compound & symmetry & functional & result \\
\hline
Ca$_2$ScRh$_5$Ge$_2$ & P4/mbm, No. 127 & r²SCAN & energy above hull (E$_{hull}$) 73 meV atom⁻¹; E$_{coh}$ 5.04 eV/atom; DOS at the Fermi level 0.33 per eV per atom; bare Sommerfeld coefficient 7.9 mJ/(mol K²); density 7.59 g/cm3 \\
CrMn$_2$SnN & P4/mmm, No. 123 & r²SCAN & energy above hull (E$_{hull}$) 52 meV atom⁻¹; E$_{coh}$ 3.93 eV/atom; DOS at the Fermi level 0.30 per eV per atom; bare Sommerfeld coefficient 3.50 mJ/(mol K²); density 7.04 g/cm3; formation energy E$_f$ calculated with spin–orbit coupling (SOC) -0.328 eV/atom \\
Sc$_5$Fe$_2$Cu & I4/mcm, No. 140 & r²SCAN & energy above hull (E$_{hull}$) 109 meV atom⁻¹; E$_{coh}$ 4.20 eV/atom; DOS at the Fermi level 0.72 per eV per atom; bare Sommerfeld coefficient 13.60 mJ/(mol K²); density 4.27 g/cm3 \\
BiIn$_2$TeO$_8$ & Cmmm, No. 65 & r²SCAN & energy above hull (E$_{hull}$) 73 meV atom⁻¹; E$_{coh}$ 4.06 eV/atom; DOS at the Fermi level 0.11 per eV per atom; bare Sommerfeld coefficient 3.1 mJ/(mol K²); density 7.33 g/cm3; formation energy E$_f$ calculated with spin–orbit coupling (SOC) -1.340 eV/atom \\
Ba2FeUO6 & Fm-3m & r²SCAN+U & lattice vibrational entropy at 50 K 23 J/(mol K); lattice vibrational entropy at 100 K 79 J/(mol K); lattice vibrational entropy at 200 K 182 J/(mol K); lattice vibrational entropy at 298 K 261 J/(mol K); lattice vibrational entropy at 600 K 420 J/(mol K); lattice vibrational entropy at 1000 K 544 J/(mol K) \\
TiFeCo2 & P4/mmm & r²SCAN & energy above hull (E$_{hull}$) 57 meV atom⁻¹; E$_{coh}$ 4.96 eV/atom; DOS at the Fermi level 0.58 per eV per atom; bare Sommerfeld coefficient 5.44 mJ/(mol K²); density 7.47 g/cm3 \\
MoCrNi$_2$ & I4/mmm, No. 139 & r²SCAN & energy above hull (E$_{hull}$) 114 meV atom⁻¹; E$_{coh}$ 4.53 eV/atom; DOS at the Fermi level 0.89 per eV per atom; bare Sommerfeld coefficient 8.44 mJ/(mol K²); density 9.02 g/cm3 \\
La$_4$RuPd & C2/c, No. 15 & r²SCAN & energy above hull (E$_{hull}$) 37 meV atom⁻¹; E$_{coh}$ 4.78 eV/atom; DOS at the Fermi level 0.90 per eV per atom; bare Sommerfeld coefficient 12.78 mJ/(mol K²); density 7.23 g/cm3 \\